Computed values

## Pd(NO3)2·2H2O (P2_1/c)
r2SCAN+rVV10 results
electron effective mass along b: 2.2 mₑ
electron effective mass along [100]: 3.9 mₑ

## Ta2FePtSn2 (I-42d), antimony incorporated on the tin sublattice
r2SCAN with HSE06 band edges results
remark: further charges may be stable
donor level (+1/0) above Ev: 1.40 eV
donor level (+1/0) below Ec: 0.01 eV

## LiNbIrIn (F-43m)
r2SCAN results
electron effective mass for density of states calculations: 0.86 mₑ
CB effective density of states at 300 K: 2e+19 cm⁻³
energy difference between the first and second conduction bands: 0.70 eV
effective hole mass: 0.31 mₑ
hole DOS effective mass: 1.0 mₑ
effective DOS Nv (T = 300 K): 2.6e+19 cm⁻³

## LiTlAgBr3 (P2_1/m)
r2SCAN+rVV10 shifted to the HSE06 gap results
refractive index along the b axis at 589 nm: 2.12
index of refraction at 589 nm for light polarized 46° from the c-axis: 2.13
RI at 589 nm (vibration direction 30° from a): 2.18

## In2Al2SeTe3 (P3m1)
rVV10 results
remark: without LO-TO splitting
top zone-centre optical mode: 344 cm⁻¹

## Ca3CuRhO6 (C2/c)
PBEsol+U results
strongest IR peak position: 527 cm⁻¹
maximum IR mode intensity: 1603 km/mol
total intensity of the IR-active modes: 8192 km/mol
wavenumber of the highest-lying longitudinal polar phonon: 639 cm⁻¹

## AlAs(110) with a Pd2Si overlayer
r2SCAN with HSE06 band edges results
remark: this method failed a lab check: a barrier's change between two contacts on one III–V crystal; this method failed a lab check: a barrier's change between two nitrides or other such compounds on Si or Ge
n-SBH: 1.03 eV
p-SBH: 0.97 eV

## SrSn2O3 (Pcca), (010) surface, ending in 2 Sn over 3 O
r2SCAN+rVV10 results
work of cleavage: 9.6 meV Å⁻²
azimuthally averaged tensile surface stress: 0.0 N/m

## Ir4PtIn5 (P4/mmm)
r2SCAN results
imaginary part of the interband dielectric function at 0.5 eV: 41
imaginary part of the interband dielectric function at 0.75 eV: 22
imaginary part of the interband dielectric function at 1 eV: 19
imaginary part of the interband dielectric function at 1.25 eV: 17
imaginary part of the interband dielectric function at 1.5 eV: 14
imaginary part of the interband dielectric function at 2 eV: 12

## monoclinic TaNi3
r2SCAN results
magnetization M: 0.00 μB per atom

## Nb2FePtSn2 (I-42d), at 300 K
r2SCAN results
lattice thermal conductivity along the a axis: 9.8 W/m·K
b-direction phonon thermal conductivity kph: 9.8 W/m·K
c-axis phonon thermal conductivity kph: 9.1 W/m·K

## CuAu-type In0.5Ga0.5P, chromium incorporated on the gallium sublattice
HSE06 results
donor level (+1/0) above Ev: 0.07 eV
donor level (+1/0) below Ec: 1.69 eV
acceptor level (0/−1) above Ev: 0.72 eV
acceptor level (0/−1) below Ec: 1.04 eV